Calculated properties

| formula | symmetry | functional | remark | result |
|---|---|---|---|---|
| cubic Cs₂ScO₆Cl | No. 225 | SCAN+rVV10 | - | unit-cell volume 528.1 Å³; number of atoms in the cell 40; volume per atom 13.20 Å³ |
| orthorhombic Ba₃Sc₁₀Ru₈ | No. 63 | DFT-r2SCAN | - | volume of the unit cell 2124 Å³; number of formula units Z 4 |
| Ag2CuAlTe4 | I-4 | PET-MAD-S 1.6 (machine-learned potential) | - | volume of the unit cell (Z = 2) 467.2 Å³ |
| orthorhombic Cu₅ScS₄ | No. 71 | DFT-r2SCAN | - | unit cell volume 315.0 Å³; number of formula units Z 2; volume per atom 15.75 Å³ |
| monoclinic Co₃Ni | No. 12 | DFT-PBEsol | - | unit-cell volume (Z = 2) 82.83 Å³ |
| monoclinic Ag₂HgSnSe₂S₂ | No. 7 | DFT-HSE06 | - | unit cell volume (Z = 2) 426.7 Å³ |
| PtSe | Fm-3m | GFN1-xTB (tight binding) | - | unit cell volume 149.7 Å³; number of atoms in the cell 8 |
| tetragonal Fe₃Ni₄Al | No. 139 | DFT-r2SCAN | - | cell volume (16 atoms) 182.2 Å³; volume per atom 11.39 Å³ |
| tetragonal CaOsFeP₂ | No. 119 | vdW-DF2 | doubtful: it relaxed to a cell whose proportions differ from the given one's by over 8% | unit-cell volume (Z = 2) 175.8 Å³ |
| hexagonal La₆PdTe₂ | No. 189 | r2SCAN+rVV10 | - | cell volume V (9 atoms) 279.3 Å³ |
| orthorhombic Ta₄PdPt₅ | No. 38 | r2SCAN+SOC | - | volume of the unit cell (20 atoms) 318.7 Å³ |
| Y2TaNbO8 | P2 | MACE-MPA-0 (machine-learned potential) | - | unit-cell volume (12 atoms) 152.6 Å³ |